Simulation summary

BLYP predicts that LuAu2 in I4/mmm has a unit-cell volume (Z = 2) of 129.8 Å³. r2SCAN predicts that PbBiSc5Ti11O32 in Cm has a unit-cell volume of 1262 Å³, a number of atoms in the cell of 100 and a volume per atom of 12.62 Å³. r2SCAN gives ZnRhF6 in P-31c a unit-cell volume of 192.5 Å³, a number of atoms in the cell of 16 and a volume per atom of 12.03 Å³. PBE gives YAgO3 in P63cm a unit-cell volume of 421.3 Å³ and a number of formula units Z of 6. r2SCAN+rVV10 gives Ni2Cu2Al in I4/mmm a unit-cell volume (10 atoms) of 112.0 Å³. mBEEF gives GeSiC2 in R3m a unit-cell volume (hexagonal axes, 12 atoms) of 137.3 Å³. r2SCAN+rVV10 gives Cs2PdCl4 in P4/mmm a unit-cell volume of 251.8 Å³ and a number of atoms in the cell of 7. r2SCAN+D3(BJ) gives SiSe in P-1 a unit-cell volume of 104.6 Å³, a number of formula units Z of 2 and a volume per atom of 26.15 Å³. r2SCAN predicts that AlPaMoO7 in R3m has a unit-cell volume (hexagonal axes) of 671.1 Å³ and a number of formula units Z of 3. PET-OMAD-S (machine-learned potential) gives Ba2CaSe3 in P-3m1 a unit-cell volume (Z = 1) of 190.4 Å³. PET-OMat-S (machine-learned potential) gives TaNb3Ni8Cu4 in Fmm2 a unit-cell volume (64 atoms) of 812.3 Å³. r2SCAN predicts that AlSn3SbI8Cl4 in P-3 has a unit-cell volume (34 atoms) of 1385 Å³. PBEsol gives HgTlInSnBr4 in Cm a unit-cell volume of 498.2 Å³, a number of atoms in the cell of 16 and a volume per atom of 31.14 Å³. r2SCAN predicts that AuAl16Ti7O40 in Fmm2 has a unit-cell volume (256 atoms) of 2624 Å³. PBEsol predicts that ZnSiN2 in R3m has a unit-cell volume (hexagonal axes, 12 atoms) of 125.6 Å³. rev-vdW-DF2 predicts that W3NbS7Se in P3m1 has a unit-cell volume of 222.9 Å³, a number of formula units Z of 1 and a volume per atom of 18.58 Å³. PET-MAD-S 1.6 (machine-learned potential) gives HfIrGa5 in P4/mmm a unit-cell volume (7 atoms) of 118.3 Å³ and a volume per atom of 16.91 Å³. revPBE gives matlockite-type BiOI (remark: it relaxed far from the starting structure) a unit-cell volume (6 atoms) of 203.5 Å³. r2SCAN predicts that Ta3Au3Zn3Al2Ga in P-1 has a unit-cell volume (24 atoms) of 380.9 Å³ and a volume per atom of 15.87 Å³. PBEsol predicts that Ti2GaN in R3m has a unit-cell volume (hexagonal axes) of 152.1 Å³ and a number of formula units Z of 3. PBEsol gives Sc2PBi in P63/mmc a unit-cell volume (Z = 2) of 173.2 Å³. SevenNet-l3i5 (machine-learned potential) gives InCu3O2 in R-3m a unit-cell volume (hexagonal axes) of 278.6 Å³ and a number of atoms in the cell of 18. r2SCAN0 predicts that MnGa7Rh8F48 in P-1 has a unit-cell volume of 741.1 Å³ and a number of atoms in the cell of 64. optB88-vdW gives Mg2AuAg in P4/mmm a unit-cell volume (Z = 1) of 72.79 Å³.